Formula  Space group  System  Theory  Result
LaGaSe2  Pmc21  -  r2SCAN+rVV10  energy above hull 37 meV/atom; cohesive energy 4.77 eV/atom; density 6.17 g/cm³
AuGeS  Pmn21  -  r2SCAN  volume 20.2 Å³ per atom
Cr2NiIr9  P4/mmm  -  r2SCAN  mean Bader basin volume (Cr) 8.7 Å³; mean Bader basin volume (Ni) 9.6 Å³; mean Bader basin volume (Ir) 15.2 Å³
orthorhombic CaAuAgSi2  F222  -  PBEsol  volume 18.5 Å³ per atom
cubic Bi2Sn2O7  -  electrons  HSE06 + SOC  highest power factor over relaxation time (300 K) 5.8 ×10¹⁰ W/(m K² s); highest power factor over relaxation time (600 K) 13 ×10¹⁰ W/(m K² s); highest power factor over relaxation time (900 K) 21 ×10¹⁰ W/(m K² s)
orthorhombic Y3RhIr2Ga2Sn  Amm2  119Sn Mössbauer spectrum  r2SCAN  isomer shift against CaSnO3 or SnO2 (Sn) 1.71 mm/s; quadrupole splitting (Sn) 0.07 mm/s; field gradient Vzz (Sn) -0.76 ×10²¹ V/m²; field gradient's asymmetry (Sn) 0.51
anilite Cu7S4  -  (101) slab  r2SCAN  surface energy 0.30 J/m²
monoclinic Ca8Au2N3  C2/m  -  r2SCAN  permittivity at 633 nm (ε1) 3.1; permittivity at 633 nm (ε2) 2.7